Simulation summary

AgGaSnS4 (space group I-4)
functional: r2SCAN
ρ_calc: 4.19 g/cm3
decomposition energy (negative if stable): 28 meV/atom
cohesive energy per atom: 3.51 eV per atom

Na4SnO4 (space group P-1, triclinic)
functional: r2SCAN
ρ_calc: 3.42 g/cm3
decomposition energy (negative if stable): 26 meV/atom
cohesive energy per atom: 3.81 eV per atom

Ca2Zn2I (space group P63/mmc)
functional: r2SCAN+rVV10
ρ_calc: 4.14 g/cm3
decomposition energy (negative if stable): -16 meV/atom
cohesive energy per atom: 2.61 eV per atom
DOS at E_F: 0.44 per eV per atom

K3Sr2IrO6 (space group C2/m, monoclinic)
functional: r2SCAN
ρ_calc: 4.99 g/cm3
decomposition energy (negative if stable): 35 meV/atom
cohesive energy per atom: 4.41 eV per atom

palmierite-type Sr3(PO4)2
functional: r2SCAN
ρ_calc: 4.52 g/cm3
decomposition energy (negative if stable): -48 meV/atom
cohesive energy per atom: 5.85 eV per atom
experimental value: density = 4.53 g/cm³ (trigonal)

AgGaTe2 (space group I-42d, tetragonal)
functional: PBEsol
ρ_calc: 6.025 g/cm3
⟨d_NN⟩: 2.663 Å
unit cell dimension a: 6.270 Å
c: 12.14 Å
mean Ga-site bond distance (CN = 4): 2.638 Å
experimental value: density = 6.05 g/cm³ (chalcopyrite, X-ray), a = 6.29 Å (chalcopyrite, X-ray diffraction)

NaFe2Pd3 (space group P6/mmm, hexagonal)
functional: r2SCAN
ρ_calc: 7.31 g/cm3
decomposition energy (negative if stable): 181 meV/atom
cohesive energy per atom: 3.73 eV per atom
DOS at E_F: 0.55 per eV per atom

MgNi3C (space group Pm-3m)
functional: r2SCAN
ρ_calc: 6.51 g/cm3
decomposition energy (negative if stable): 53 meV/atom
cohesive energy per atom: 4.77 eV per atom
DOS at E_F: 0.96 per eV per atom